Calculated properties

TmCuSb2 (P4/nmm) | r2SCAN (remark: 4f moments left out) | magnetic moment 0.00 μB/formula unit
CoCuBi2O6 (#11) | HSE06+D3 | magnetic moment 0.00 μB/formula unit
InCd2KTe4 (#121) | PBE | magnetic moment per formula unit 0.00 μB
AuFe2WN (#123) | LAK (remark: not the ground state) | magnetic moment per formula unit 5.30 μB